Computed values

tetragonal AlGaAs2 (100) [zincblende (110)] deposited on monoclinic Pb2O3 (100) | r2SCAN+rVV10 with HSE06 band edges | valence band offset ΔEv (positive if lower in Pb2O3) 1.63 eV | conduction band offset ΔEc (positive if lower in Pb2O3) 1.39 eV